DFT results

Q: What does SevenNet-0 (machine-learned potential) give for SnGeSb4S8 (Cm)?
A: The volume of the unit cell (28 atoms) is 766.4 Å³ and the volume per atom is 27.37 Å³.

Task: estimate the DFT-PBE result for triclinic hafnium titanium zirconium oxide HfTiZr₂O₈ (P1).
Answer: volume of the unit cell 139.6 Å³ and number of formula units Z 1

Task: estimate the DFT-r2SCAN result for InGaAsP (R3m).
Answer: volume of the unit cell (hexagonal axes) 291.0 Å³ and number of atoms in the cell 12

Q: What does r2SCAN+D3(BJ) give for monoclinic barium calcium lanthanum nitride BaCaLaN₂ (P2/m)?
A: The volume of the unit cell is 248.0 Å³ and the number of atoms in the cell is 10.